Q: What does r2SCAN give for Y3Ag4Si4 [Immm]?
A: The ε′(633 nm) is 7.9 and the imaginary relative permittivity (2nk) at 633 nm is 19.

Q: What does AM05 give for a (101)-oriented CaZr4Zn5 surface [P4/mmm] (film thickness 13.2 Å)?
A: The workfunction is 2.95 eV.

Task: estimate the r2SCAN result for Nb4C3O2 [R-3m].
Answer: resistivity ρ at 300 K 143.0 uOhm cm

Task: estimate the r2SCAN+U shifted to the HSE06 gap result for SrLaMnTiO6 [Pc].
Answer: refractive index at 589 nm at 51° to the c axis 2.29, refractive index n_b at 589 nm 2.37 and index of refraction at 15° to the a-axis for a wavelength of 589 nm 2.38

Q: What does r2SCAN give for Ba3BiSc2O9 [P-3m1]?
A: The Sc 3d PDOS per atom integrated over occupied states is 1.3, the Sc 3d-band center vs. E_F (occupied states) is -2.17 eV, the O 2p PDOS per atom integrated over occupied states is 5.1 and the O 2p-band center vs. E_F (occupied states) is -1.57 eV.

Q: What does HSE06 give for a neutral vacant Br site (Va(Br)) in Rb2SeF4Br2 [I4/mmm] (36-atom host supercell) (remark: doubtful)?
A: The calculated maximum bandgap in the neighbourhood of the Fermi energy is 1.919 eV.

Task: estimate the r2SCAN+rVV10 result for ZrTaS4 [P2/m].
Answer: unscreened Drude ħω_p 3.39 eV, minimum unscreened ħω_p over polarizations 1.08 eV, lowest bulk plasmon energy 1.27 eV, extent of the optically clear region above the plasmon energy 0.21 eV, solar absorptivity of the opaque material 63 % and daylight transmittance of a 10 nm film 40 %

Q: What does r2SCAN + SOC give for (BCl3)(BI2Cl) [Pm]?
A: The r2SCAN E_g w/ SOC is 3.16 eV.

Task: estimate the r2SCAN result for Zr3Zn3C [Fd-3m].
Answer: CIELAB lightness L* 76, CIELAB a* -1, CIELAB yellow-blue coordinate b* 8 and CIELAB chroma C* 8

Task: estimate the r2SCAN+rVV10 result for BaLa5Bi6 [C2/m].
Answer: elastic constant C46 17.5 GPa

Q: What does r2SCAN give for Fe6NiIr [Cmmm]?
A: The DOS at E_F with SOC is 0.53 per eV per atom and the E_coh (SOC) is 4.92 eV/atom.

Task: estimate the r2SCAN+rVV10 result for Y5Se5S2 [C2/m] (remark: metallic, and in good metals electrons carry most of the heat).
Answer: B/G 2.01, P-wave velocity V_P 4.99 km s⁻¹, shear wave velocity 2.73 km s⁻¹, average acoustic velocity 3.05 km s⁻¹, θ_D 311 K and theoretical minimum κ_L 0.69 W/(m K)